formula & symmetry & functional & zero-point energy EZP from r2SCAN phonons [meV atom⁻¹] & highest r2SCAN phonon frequency [cm^-1] & lowest wavenumber of the cell-doubling phonons calculated with r2SCAN (negative if imaginary) [cm^-1] & ω_upper/ω_lower of the lowest phonon gap (r2SCAN, 1 if none) & volumetric heat capacity at 298 K in the harmonic approximation (r2SCAN) [MJ/(m³·K)] \\
\hline
triclinic Li4BiFeTe2O12 & P1, no. 1 & harmonic phonons (r2SCAN, with PBEsol+U's Born charges) & 70.6 & 762 & 60 & 1.05 & 2.967 \\